Simulation summary

According to PBEsol, Zr₃InC (Pm-3m) has a net magnetic moment of 0.00 μB per formula unit.